| Formula | Space group | Functional | Result |
|---|---|---|---|
| Ni3Sb | Pm-3m, no. 221 | DFT (PBE) | unit cell volume 52.13 Å³; number of formula units Z 1 |
| SrMg14VO16 | Pmmm, no. 47 | r2SCAN+U | unit cell volume (32 atoms) 319.7 Å³; volume per atom 9.990 Å³ |